Ho3WN4 (space group Pm-3m) | r²SCAN | cell volume (Z = 1) 104.6 Å³ | volume per atom 13.08 Å³
TiGeO4 (space group I-4m2) | PBEsol | unit-cell volume (Z = 2) 132.1 Å³
beta-plumbic oxide | PBEsol | unit cell volume 85.28 Å³ | number of formula units Z 2 | volume per atom 14.21 Å³
TaNbSi2P2 (space group P4mm) | r²SCAN | unit cell volume 90.81 Å³ | number of formula units Z 1 | volume per atom 15.13 Å³
InGa16Al15As32 (space group I-42m) | r2SCANh | volume of the unit cell (Z = 2) 2925 Å³
strontium difluoride (space group P4/nmm) | r²SCAN | unit cell volume (6 atoms) 90.18 Å³
MgCuAu4Zn4 (space group R-3m) | r²SCAN | conventional cell volume (hexagonal axes, 30 atoms) 462.3 Å³
B2 nickel monoaluminide | LAK | conventional cell volume (Z = 1) 24.07 Å³
ZrTi2Ni9 (space group R-3m) | PBEsol | unit cell volume (hexagonal axes, 36 atoms) 422.2 Å³
Ca4Al5O10(AsO4) (space group Cm) | r²SCAN | unit cell volume 613.9 Å³ | number of formula units Z 2 | volume per atom 12.79 Å³
TaNiGe (space group Pnma) | r²SCAN | volume of the unit cell 167.6 Å³ | number of atoms in the cell 12
LaZnAl (space group Ima2) | r²SCAN | unit cell volume (Z = 4) 276.9 Å³